1. Au(111)/rhombohedral LaAlO3(11-20) junction: r2SCAN+rVV10 minimum interfacial distance 2.33 Å, interfacial dipole energy 0.92 eV
2. P63/mmc MnAs(10-11) on I4/mmm Bi2O2Se(101): r2SCAN+rVV10 minimum interfacial distance 1.97 Å